layered perovskite Li2SrTa2O7 [I4/mmm] was studied in r2SCAN, where its volume of the conventional unit cell equals 283.2 Å³, its number of atoms in the cell equals 24 and its volume per atom equals 11.80 Å³. Within r2SCAN, RuSnPb7 [P-6] is found to have a volume of the conventional unit cell (9 atoms) of 253.1 Å³.